Q: What does r2SCAN give for Ba2SrReO6 (R-3)?
A: The energy above the convex hull is 0.0 meV per atom, the cohesive energy per atom is 5.74 eV/atom, the theoretical density is 6.82 g/cm^3 and the formation energy per atom including spin-orbit coupling is -2.695 eV/atom.

Task: estimate the r2SCAN+U result for Mn2Ga4O9 (C2/c, no. 15).
Answer: energy above the convex hull 52 meV per atom and theoretical density 5.98 g/cm^3

Task: estimate the r2SCAN+U result for BaNiF4 (Cmc21, no. 36).
Answer: energy above the convex hull 2 meV per atom and theoretical density 5.16 g/cm^3

Q: What does r2SCAN+U give for FeTe2O5 (Pna21, no. 33)?
A: The energy above the convex hull is 23 meV per atom, the theoretical density is 5.40 g/cm^3 and the formation energy per atom including spin-orbit coupling is -1.256 eV/atom.

Task: estimate the r2SCAN+rVV10 result for Ho4Po3S4 (C2/m, no. 12) (remark: 4f levels left out).
Answer: energy above the convex hull 0.0 meV per atom, theoretical density 7.73 g/cm^3 and formation energy per atom including spin-orbit coupling -1.834 eV/atom

Task: estimate the r2SCAN result for Ra3Rh(CN)3 (P63/m, no. 176).
Answer: energy above the convex hull 0.0 meV per atom, cohesive energy per atom 5.34 eV/atom, theoretical density 6.12 g/cm^3 and formation energy per atom including spin-orbit coupling -0.635 eV/atom

Q: What does r2SCAN give for K2ThIrO6 (Fm-3m, no. 225)?
A: The energy above the convex hull is 28 meV per atom, the cohesive energy per atom is 5.31 eV/atom, the theoretical density is 6.67 g/cm^3 and the formation energy per atom including spin-orbit coupling is -2.143 eV/atom.

Q: What does r2SCAN+rVV10 give for C3H9Cl4SSb (C2/c, no. 15)?
A: The energy above the convex hull is 0.0 meV per atom, the cohesive energy per atom is 3.54 eV/atom, the theoretical density is 2.21 g/cm^3 and the formation energy per atom including spin-orbit coupling is -0.469 eV/atom.

Task: estimate the r2SCAN result for BaSrMgF6 (P-31c).
Answer: energy above the convex hull 112 meV per atom, cohesive energy per atom 5.18 eV/atom and theoretical density 3.81 g/cm^3

Task: estimate the r2SCAN result for Tl2AlF5 (Cmcm, no. 63).
Answer: energy above the convex hull 12 meV per atom, cohesive energy per atom 4.44 eV/atom, theoretical density 6.06 g/cm^3 and formation energy per atom including spin-orbit coupling -2.870 eV/atom

Q: What does r2SCAN+rVV10 give for PbZnInCl5 (C2/c, no. 15)?
A: The energy above the convex hull is 56 meV per atom, the cohesive energy per atom is 3.03 eV/atom, the theoretical density is 3.90 g/cm^3 and the formation energy per atom including spin-orbit coupling is -1.237 eV/atom.

Q: What does r2SCAN+U give for Na2ZnCoF7 (Imma)?
A: The energy above the convex hull is 11 meV per atom and the theoretical density is 3.68 g/cm^3.

Q: What does r2SCAN give for TlPTeO5 (P-1, no. 2)?
A: The energy above the convex hull is 0.0 meV per atom, the cohesive energy per atom is 4.41 eV/atom, the theoretical density is 5.50 g/cm^3 and the formation energy per atom including spin-orbit coupling is -1.633 eV/atom.

Task: estimate the r2SCAN+rVV10 result for Rb4Cd3Cl10 (I4/mmm).
Answer: energy above the convex hull 17 meV per atom, cohesive energy per atom 3.07 eV/atom and theoretical density 3.50 g/cm^3

Task: estimate the r2SCAN+U+rVV10 result for Rb3CaMn2Cl9 (P-3m1, no. 164).
Answer: energy above the convex hull 7 meV per atom and theoretical density 2.98 g/cm^3

Q: What does r2SCAN give for Cs3HgZn2F9 (P-3m1, no. 164)?
A: The energy above the convex hull is 13 meV per atom, the cohesive energy per atom is 3.48 eV/atom, the theoretical density is 6.17 g/cm^3 and the formation energy per atom including spin-orbit coupling is -2.580 eV/atom.